Q: What does PET-OMat-S (machine-learned potential) give for Co3PtAl4 [R3, no. 146]?
A: The cell volume (hexagonal axes, Z = 3) is 308.8 Å³ and the volume per atom is 12.87 Å³.

Q: What does revPBE give for LiAg [P4/mmm, no. 123]?
A: The cell volume is 33.22 Å³ and the number of atoms in the cell is 2.

Q: What does DFT (PBEsol) give for ReRuAlSi2 [I4mm, no. 107]?
A: The cell volume (10 atoms) is 130.9 Å³.

Task: estimate the DFT-LDA result for La2InGa3Al4 [Amm2].
Answer: cell volume (20 atoms) 405.4 Å³

Q: What does rigid-ion Morse (force field) give for strontium titanium trioxide [P63/mmc, no. 194]?
A: The cell volume is 377.3 Å³, the number of atoms in the cell is 30 and the volume per atom is 12.58 Å³.

Q: What does r2SCAN+rVV10 give for KNdTe2 [R-3m, no. 166]?
A: The cell volume (hexagonal axes) is 442.7 Å³ and the number of atoms in the cell is 12.

Task: estimate the r2SCAN+rVV10 result for CdOI2 [P-3, no. 147].
Answer: cell volume (72 atoms) 2061 Å³ and volume per atom 28.62 Å³

Task: estimate the PET-MAD-S 1.6 (machine-learned potential) result for BiAlO3 [R3m, no. 160].
Answer: cell volume (hexagonal axes, Z = 3) 167.4 Å³

Q: What does r2SCAN meta-GGA give for CaCu2O4 [Pbcm, no. 57]?
A: The cell volume is 318.9 Å³ and the number of atoms in the cell is 28.

Task: estimate the r2SCAN meta-GGA result for hexagonal yttrium sulfofluoride.
Answer: cell volume (12 atoms) 237.2 Å³

Q: What does PET-OMat-S (machine-learned potential) give for MgZn2Te3 [Cc, no. 9]?
A: The cell volume (24 atoms) is 748.6 Å³.

Task: estimate the r2SCAN meta-GGA result for ScHfTi5Nb [Amm2, no. 38].
Answer: cell volume (Z = 2) 300.1 Å³

Task: estimate the r2SCAN meta-GGA result for LaSiO [R-3m, no. 166].
Answer: cell volume (hexagonal axes, Z = 6) 364.1 Å³

Q: What does r2SCAN+rVV10 give for CoGaSn2Sb3 [P-1, no. 2]?
A: The cell volume (Z = 4) is 742.8 Å³.

Task: estimate the DFT (PBE) result for Rb2HfF6 [P-3m1].
Answer: cell volume (9 atoms) 165.4 Å³

Q: What does PET-OMat (a learned potential that was trained on PBE), at its own relaxed structure and not DFT's give for α-sodium aluminum hexafluoride?
A: The cell volume (Z = 2) is 245.0 Å³ and the volume per atom is 12.25 Å³.